C2H6Cd (space group P21/c); r2SCAN+rVV10; mean Bader basin volume V_Bader of Cd: 22.4 Å³; mean Bader basin volume V_Bader of C: 12.7 Å³; mean Bader basin volume V_Bader of H: 6.9 Å³
CrPd5Au6 (space group Immm, No. 71); r²SCAN; mean Bader basin volume V_Bader of Cr: 10.9 Å³; mean Bader basin volume V_Bader of Pd: 15.4 Å³; mean Bader basin volume V_Bader of Au: 17.7 Å³